Task: estimate the r2SCAN result for Th₂As₃S (P4mm, no. 99).
Answer: formation energy -1.5 eV per atom

Task: estimate the PBEsol result for RuCoGeSi(100) (P2₁, no. 4) (9.2 Å thick layer).
Answer: theoretical VBM–CBM gap 0.0 eV

Q: What does PET-OMAD-S (machine-learned potential) give for Pt₂Cu₃ (P3̄m1, no. 164)?
A: The K0 is 167 GPa.

Q: What does r²SCAN+rVV10 give for CsMg₄Bi₃ (Cmcm, no. 63)?
A: The theoretical density is 5.44 g cm⁻³, the E_hull (compound itself excluded from the hull) is 21 meV atom⁻¹ and the E_coh per atom is 2.43 eV per atom.

Task: estimate the PET-OMat-S+D3(BJ) (machine-learned potential) result for a 2D slab of BiSbTe₃ (R3̄m, no. 166) (thickness of 3 layers).
Answer: energy of cleavage 0.4 J m-2

Q: What does PBEsol give for Na5LiS3 (Imm2)?
A: The average high-frequency dielectric constant is 3.601 and the n∞ (orientational average) is 1.897.

Q: What does r²SCAN+rVV10 give for selenium (P3₁21, no. 152)?
A: The softest optical mode frequency at q = 0 (negative if unstable) is 108.8 cm-1.

Q: What does r²SCAN+rVV10 give for Ca2Pd4Zn3Al3 (P6/mmm)?
A: The theoretical density is 6.23 g cm⁻³, the E_hull (compound itself excluded from the hull) is 28 meV atom⁻¹, the E_coh per atom is 3.87 eV per atom and the N(EF) is 0.48 per eV per atom.

Q: What does PBEsol with the coupling to phonons give for La₂Mg (I4/mmm, no. 139)?
A: The linear specific heat coefficient is 16.93 mJ/(mol K²).

Task: estimate the r2SCAN result for lanthanum dioxymonocyanamide (P3̄m1, no. 164).
Answer: theoretical minimum vertical gap between the valence and conduction bands 4.21 eV

Q: What does PBEsol give for rock-salt scandium arsenide (under biaxial strain of +1.2% in the (001) plane)?
A: The ρλ product along [001] is 38.12 10⁻¹⁶ Ω m², the E(ε) − E(0) is 4.016 meV atom⁻¹ and the average in-plane stress (tensile positive) is 2.638 GPa.

Task: estimate the LDA result for AuCuAl (F4̄3m, no. 216).
Answer: formation energy -0.1 eV per atom